MgBe₃Te₄ (I-42m), carriers: holes / full matrix elements in PBEsol, on HSE06's bands / hole mobility from full matrix elements 210 cm²/(V s)
Mg₂CdSe₃ (Cc) / full matrix elements in PBEsol, on HSE06's bands / hole mobility from full matrix elements 21 cm²/(V s)